DFT results

trigonal GaNiFe [P3m1]
functional: r2SCAN meta-GGA
interband ε2 (3 eV): 12
interband ε2 (5 eV): 7.9

cubic GaCuPtCo [F-43m]
functional: r2SCAN meta-GGA
interband ε2 (3 eV): 7.3
interband ε2 (5 eV): 8.1

tetragonal Pd9TaY2 [P4/mmm]
functional: r2SCAN meta-GGA
interband ε2 (0.5 eV): 3.7
interband ε2 (0.75 eV): 4.6
interband ε2 (1 eV): 10
interband ε2 (1.25 eV): 13
interband ε2 (1.5 eV): 21
interband ε2 (2 eV): 38

hexagonal TlPdLa [P-62m]
functional: r2SCAN meta-GGA
interband ε2 (3 eV): 13
interband ε2 (5 eV): 7.8